1. layered monoclinic GeS₂, phosphorus dopant on a sulfur site, site 4e at 0.07 0.17 0.6: HSE06 (+/0) level relative to the valence band maximum 1.52 eV, (+/0) level's depth below the conduction band minimum 1.95 eV, (0/-) level relative to the valence band maximum 1.99 eV, (0/-) level's depth below the conduction band minimum 1.48 eV